{"compound": "tetragonal Ti3MnIr4", "space_group": "P4/mmm, No. 123", "system": "193Ir Mössbauer parameters", "method": "r2SCAN", "isomer shift against Ir metal (Ir) [mm/s]": 1.01}
{"compound": "monoclinic La4IrPTe2", "space_group": "P2/m, No. 10", "system": "193Ir Mössbauer parameters", "method": "r²SCAN+rVV10", "isomer shift against Ir metal (Ir) [mm/s]": 3.61}
{"compound": "hexagonal Ca2IrZn3", "space_group": "P63/mmc, No. 194", "system": "193Ir Mössbauer parameters", "method": "r2SCAN", "isomer shift against Ir metal (Ir) [mm/s]": 0.50}
{"compound": "monoclinic Co3Ir2Pt2", "space_group": "C2/m, No. 12", "system": "193Ir Mössbauer parameters", "method": "r2SCAN", "isomer shift against Ir metal (Ir) [mm/s]": 0.29}
{"compound": "rhombohedral YIr3Si7", "space_group": "R-3c, No. 167", "system": "193Ir Mössbauer parameters", "method": "r2SCAN", "isomer shift against Ir metal (Ir) [mm/s]": 0.45}
{"compound": "Nb2IrS6", "space_group": "C2/m", "system": "193Ir Mössbauer spectrum", "method": "r²SCAN+rVV10", "isomer shift against Ir metal (Ir) [mm/s]": -0.80}
{"compound": "orthorhombic Mg6IrAu5", "space_group": "Cmmm, No. 65", "system": "193Ir Mössbauer parameters", "method": "r2SCAN", "isomer shift against Ir metal (Ir) [mm/s]": -0.14}
{"compound": "tetragonal BaHfIr", "space_group": "P4/nmm, No. 129", "system": "193Ir Mössbauer parameters", "method": "r2SCAN", "isomer shift against Ir metal (Ir) [mm/s]": 2.81}
{"compound": "hexagonal Hf6IrAl2", "space_group": "P-62m, No. 189", "system": "193Ir Mössbauer parameters", "method": "r2SCAN", "isomer shift against Ir metal (Ir) [mm/s]": 2.49}
{"compound": "NiAs-type IrSb", "system": "193Ir Mössbauer parameters", "method": "r2SCAN", "isomer shift against Ir metal (Ir) [mm/s]": -0.59}